Crystal & Symmetry & Theory & Result \\
\hline
1T-Se$_2$Sn & P-3m1 & rev-vdW-DF2 & unit cell volume 78.85 Å³; number of formula units Z 1 \\
cubic perovskite O$_3$PbSn & - & DFT (PBE) & unit cell volume 70.39 Å³; number of formula units Z 1 \\
Rh$_4$SbScTi$_2$ & P4/mmm & DFT (r2SCAN) & unit cell volume (8 atoms) 125.4 Å³ \\
B$_4$Cr$_3$LaO$_{12}$ & R32 & r²SCAN+U & unit cell volume (hexagonal axes) 600.6 Å³; number of formula units Z 3; volume per atom 10.01 Å³ \\
MgGeAs2 & I-42d & r²SCAN-L & unit cell volume 394.7 Å³; number of formula units Z 4; volume per atom 24.67 Å³ \\
Re$_4$V$_5$ & I4/mmm & DFT (r2SCAN) & unit cell volume (18 atoms) 247.9 Å³ \\
BiKLiRb & P2$_1$/m & MS0 & unit cell volume 314.4 Å³; number of formula units Z 2 \\
CaCu3Si & I4mm & HISS & unit cell volume (10 atoms) 167.6 Å³ \\
CrMnO$_7$V$_2$ & C2 & SevenNet-l3i5 (machine-learned potential) & unit cell volume (22 atoms) 277.6 Å³ \\
MgNaP & P6$_3$mc & DFT (LDA) & unit cell volume 140.9 Å³; number of formula units Z 2; volume per atom 23.48 Å³ \\
Ga$_2$Pd$_3$Sn$_2$ & Cm & DFT (PBE) & unit cell volume (Z = 2) 272.2 Å³ \\
CdMnO$_6$Te & P312 & r²SCAN+U & unit cell volume (9 atoms) 107.4 Å³ \\
Au$_6$PdZn$_2$ & P4$_2$/mnm & DFT (r2SCAN) & unit cell volume 295.9 Å³; number of atoms in the cell 18 \\
AsFeSb & Pmn2$_1$ & MS1 & unit cell volume (6 atoms) 102.9 Å³ \\
CsIO$_3$ & R3m & DFT (PBE) & unit cell volume (hexagonal axes) 333.0 Å³; number of formula units Z 3 \\
hexagonal Li$_3$P & - & SCAN & unit cell volume 117.4 Å³; number of atoms in the cell 8 \\